Formula & Symmetry & Method & Remark & Cu$_6$AuSn–Pd$_6$AuSn mixing energy (P$\bar{6}$m2 endmembers as reference) [meV per atom] \\
\hline
Cu2Pd4AuSn & Amm2 & DFT-LDA & doubtful: it includes the strain energy of another functional's geometry & -78.88 \\